Computed values

When orthorhombic MgB2C2 (Cmce) is calculated with r2SCAN meta-GGA, the Fröhlich coupling constant α for electrons is 0.553, the binding energy of the electron polaron is 38 meV, the e⁻ polaron eff. mass is 0.74 mₑ, the dimensionless Fröhlich hole–phonon coupling constant is 0.622, the hole-polaron binding energy Eb is 43 meV and the polaron-renormalized hole effective mass is 0.73 mₑ.
When Bi6TiV2O16 (C2) is calculated with r2SCAN meta-GGA, the Fröhlich coupling constant α for electrons is 3.42, the binding energy of the electron polaron is 181 meV, the dimensionless Fröhlich hole–phonon coupling constant is 5.65 and the mean polar LO phonon energy is 50 meV.
We ran r2SCAN+rVV10 and r2SCAN on defect chalcopyrite zinc indium selenide and found that its Fröhlich coupling constant α for electrons is 0.417, its binding energy of the electron polaron is 11 meV, its e⁻ polaron eff. mass is 0.15 mₑ, its dimensionless Fröhlich hole–phonon coupling constant is 0.853, its hole-polaron binding energy Eb is 22 meV and its polaron-renormalized hole effective mass is 0.63 mₑ.
When trigonal BaPtTeO6 (P312) is calculated with r2SCAN meta-GGA, the Fröhlich coupling constant α for electrons is 3.75, the binding energy of the electron polaron is 158 meV, the e⁻ polaron eff. mass is 4.0 mₑ, the dimensionless Fröhlich hole–phonon coupling constant is 6.45 and the mean polar LO phonon energy is 41 meV.
We ran r2SCAN meta-GGA on monoclinic Ba2AlH7 (C2/c) and found that its Fröhlich coupling constant α for electrons is 2.57, its binding energy of the electron polaron is 240 meV, its dimensionless Fröhlich hole–phonon coupling constant is 2.96 and its hole-polaron binding energy Eb is 278 meV.
When orthorhombic Sr4N2S (Cmcm) is calculated with r2SCAN meta-GGA, the Fröhlich coupling constant α for electrons is 1.45, the binding energy of the electron polaron is 55 meV, the e⁻ polaron eff. mass is 0.42 mₑ, the dimensionless Fröhlich hole–phonon coupling constant is 2.97, the hole-polaron binding energy Eb is 115 meV and the polaron-renormalized hole effective mass is 2.8 mₑ.
We ran r2SCAN meta-GGA on triclinic KZn(HPO4)(H2PO4)·H2O (P-1) and found that its Fröhlich coupling constant α for electrons is 3.43, its binding energy of the electron polaron is 193 meV, its e⁻ polaron eff. mass is 1.1 mₑ, its dimensionless Fröhlich hole–phonon coupling constant is 15.8 and its mean polar LO phonon energy is 53 meV.
When monoclinic Rb2(OH)Br (P2_1/m) is calculated with r2SCAN+rVV10 and r2SCAN, the Fröhlich coupling constant α for electrons is 3.41, the binding energy of the electron polaron is 90 meV, the e⁻ polaron eff. mass is 0.83 mₑ and the mean polar LO phonon energy is 25 meV.
We ran r2SCAN+rVV10 and r2SCAN on monoclinic indium(III) sulfide (In2S3) (Cc) and found that its Fröhlich coupling constant α for electrons is 0.823, its binding energy of the electron polaron is 23 meV, its e⁻ polaron eff. mass is 0.25 mₑ, its dimensionless Fröhlich hole–phonon coupling constant is 1.76, its hole-polaron binding energy Eb is 52 meV and its mean polar LO phonon energy is 28 meV.
When monoclinic hafnium(IV) nitride (Hf3N4) (C2/m) is calculated with r2SCAN meta-GGA, the Fröhlich coupling constant α for electrons is 0.996, the binding energy of the electron polaron is 77 meV, the e⁻ polaron eff. mass is 0.68 mₑ and the mean polar LO phonon energy is 76 meV.
We ran r2SCAN meta-GGA on tetragonal SnSb4O12 (I4/mmm) and found that its Fröhlich coupling constant α for electrons is 1.31, its binding energy of the electron polaron is 89 meV, its e⁻ polaron eff. mass is 0.41 mₑ, its dimensionless Fröhlich hole–phonon coupling constant is 4.92, its hole-polaron binding energy Eb is 352 meV and its mean polar LO phonon energy is 67 meV.
When SrZrO3 (P4/mbm) is calculated with r2SCAN meta-GGA, the Fröhlich coupling constant α for electrons is 2.78, the binding energy of the electron polaron is 179 meV, the dimensionless Fröhlich hole–phonon coupling constant is 4.52 and the hole-polaron binding energy Eb is 299 meV.
When orthorhombic magnesium orthotitanate (Mg2TiO4) (Pbam) is calculated with r2SCAN meta-GGA, the Fröhlich coupling constant α for electrons is 7.54, the dimensionless Fröhlich hole–phonon coupling constant is 3.84, the hole-polaron binding energy Eb is 265 meV, the polaron-renormalized hole effective mass is 3.2 mₑ and the mean polar LO phonon energy is 66 meV.
We ran r2SCAN meta-GGA on monoclinic holmium pentaphosphide (HoP5) (P2_1/m) and found that its Fröhlich coupling constant α for electrons is 0.216, its binding energy of the electron polaron is 5.3 meV, its e⁻ polaron eff. mass is 0.52 mₑ, its dimensionless Fröhlich hole–phonon coupling constant is 0.238, its hole-polaron binding energy Eb is 5.8 meV and its polaron-renormalized hole effective mass is 0.68 mₑ.
When rhombohedral K3B6O10Br (R3m) is calculated with r2SCAN meta-GGA, the Fröhlich coupling constant α for electrons is 2.40, the binding energy of the electron polaron is 154 meV, the e⁻ polaron eff. mass is 0.82 mₑ, the dimensionless Fröhlich hole–phonon coupling constant is 13.5 and the mean polar LO phonon energy is 62 meV.
When tetragonal Tl6SBr4 (P4/mnc) is calculated with r2SCAN+rVV10 and r2SCAN, the Fröhlich coupling constant α for electrons is 1.69, the binding energy of the electron polaron is 30 meV, the e⁻ polaron eff. mass is 0.41 mₑ, the dimensionless Fröhlich hole–phonon coupling constant is 1.91, the hole-polaron binding energy Eb is 34 meV and the polaron-renormalized hole effective mass is 0.49 mₑ.
We ran r2SCAN meta-GGA on orthorhombic Ge2ON2 (Imm2) and found that its Fröhlich coupling constant α for electrons is 0.959, its binding energy of the electron polaron is 76 meV, its e⁻ polaron eff. mass is 0.40 mₑ, its dimensionless Fröhlich hole–phonon coupling constant is 2.11, its hole-polaron binding energy Eb is 169 meV and its polaron-renormalized hole effective mass is 2.3 mₑ.
When X2-erbium monosilicate (C2/c) is calculated with r2SCAN meta-GGA, the Fröhlich coupling constant α for electrons is 2.27, the binding energy of the electron polaron is 149 meV, the e⁻ polaron eff. mass is 0.79 mₑ and the mean polar LO phonon energy is 64 meV.
We ran r2SCAN meta-GGA on rhombohedral Bi2MgHfO6 (R3) and found that its Fröhlich coupling constant α for electrons is 2.12, its binding energy of the electron polaron is 125 meV, its e⁻ polaron eff. mass is 0.98 mₑ and its mean polar LO phonon energy is 58 meV.
When tetragonal Ti3Pt4Sb4 (I-42m) is calculated with r2SCAN meta-GGA, the Fröhlich coupling constant α for electrons is 0.205, the binding energy of the electron polaron is 5.6 meV, the e⁻ polaron eff. mass is 0.92 mₑ, the dimensionless Fröhlich hole–phonon coupling constant is 0.204, the hole-polaron binding energy Eb is 5.6 meV and the mean polar LO phonon energy is 27 meV.
When monoclinic AuBS2 (C2/c) is calculated with r2SCAN+rVV10 and r2SCAN, the Fröhlich coupling constant α for electrons is 0.287, the binding energy of the electron polaron is 16 meV, the dimensionless Fröhlich hole–phonon coupling constant is 0.187, the hole-polaron binding energy Eb is 10 meV, the polaron-renormalized hole effective mass is 0.70 mₑ and the mean polar LO phonon energy is 56 meV.
We ran r2SCAN meta-GGA on rhombohedral SrBiO3 (R3) and found that its Fröhlich coupling constant α for electrons is 4.52, its binding energy of the electron polaron is 248 meV, its dimensionless Fröhlich hole–phonon coupling constant is 10.3 and its mean polar LO phonon energy is 51 meV.
We ran r2SCAN meta-GGA on double perovskite strontium magnesium molybdate (I4/m) and found that its Fröhlich coupling constant α for electrons is 3.17, its binding energy of the electron polaron is 229 meV, its e⁻ polaron eff. mass is 2.9 mₑ and its mean polar LO phonon energy is 69 meV.
When rhombohedral In2Zr3OF12 (R-3m) is calculated with r2SCAN meta-GGA, the Fröhlich coupling constant α for electrons is 24.7, the dimensionless Fröhlich hole–phonon coupling constant is 13.7 and the mean polar LO phonon energy is 37 meV.
We ran r2SCAN meta-GGA on cubic beryllium carbide (Be2C) (Fm-3m) and found that its Fröhlich coupling constant α for electrons is 0.500, its binding energy of the electron polaron is 60 meV, its e⁻ polaron eff. mass is 0.32 mₑ, its dimensionless Fröhlich hole–phonon coupling constant is 0.622, its hole-polaron binding energy Eb is 74 meV and its polaron-renormalized hole effective mass is 0.52 mₑ.
When orthorhombic KNa2AuO2 (Pnnm) is calculated with r2SCAN meta-GGA, the Fröhlich coupling constant α for electrons is 5.28, the binding energy of the electron polaron is 161 meV and the mean polar LO phonon energy is 28 meV.
When CaMg2CrN4 (Pmn21) is calculated with r2SCAN meta-GGA, the Fröhlich coupling constant α for electrons is 2.38, the binding energy of the electron polaron is 186 meV, the e⁻ polaron eff. mass is 4.8 mₑ, the dimensionless Fröhlich hole–phonon coupling constant is 2.33, the hole-polaron binding energy Eb is 182 meV and the polaron-renormalized hole effective mass is 5.2 mₑ.
When NH4CdCl3-type rubidium lead triiodide is calculated with r2SCAN+rVV10 and r2SCAN, the Fröhlich coupling constant α for electrons is 3.69, the binding energy of the electron polaron is 49 meV and the mean polar LO phonon energy is 13 meV.
When cubic calcium nitride (Ca3N2) (Ia-3) is calculated with r2SCAN meta-GGA, the Fröhlich coupling constant α for electrons is 0.861, the binding energy of the electron polaron is 55 meV, the e⁻ polaron eff. mass is 0.36 mₑ, the dimensionless Fröhlich hole–phonon coupling constant is 3.53, the hole-polaron binding energy Eb is 234 meV and the polaron-renormalized hole effective mass is 12 mₑ.
We ran r2SCAN+rVV10 and r2SCAN on zero-dimensional perovskite tetracesium lead hexabromide (R-3c) and found that its Fröhlich coupling constant α for electrons is 6.14 and its mean polar LO phonon energy is 15 meV.
We ran r2SCAN+rVV10 and r2SCAN on PuBr3-type neodymium(III) bromide and found that its Fröhlich coupling constant α for electrons is 2.94, its binding energy of the electron polaron is 68 meV, its e⁻ polaron eff. mass is 2.0 mₑ, its dimensionless Fröhlich hole–phonon coupling constant is 3.00, its hole-polaron binding energy Eb is 70 meV and its mean polar LO phonon energy is 22 meV.